First-principles data

With r²SCAN+U, we obtain for ScSnMoO6 [P42nm] (at 600 K) a phononic part of the thermal conductivity for heat flow along the crystallographic a axis of 6.4 W/(m·K), a LTC along the b-axis of 6.4 W/(m·K) and a c-axis lattice thermal conductivity of 6.5 W/(m·K).

With MACE-MPA-0 (machine-learned potential), we obtain for Ga2Mg2O5 [P6_3/mmc] a wavenumber of the lowest-lying optical phonon at the Brillouin zone centre (negative if imaginary) of 43.43 1/cm.

With r²SCAN+U, we obtain for Cu2FeO7Sr2Y [Ima2] a hull distance of 7 meV per atom and a calculated density of 5.49 g/cm3.

With DFT (r2SCAN), we obtain for BiMg6Zn [Amm2] a PDOS(E_F) of zinc 3d orbitals per eV per atom of Zn of 0.004, a PDOS(E_F) of bismuth 6s orbitals per eV per atom of Bi of 0.011 and a PDOS(E_F) of bismuth 6p orbitals per eV per atom of Bi of 0.33.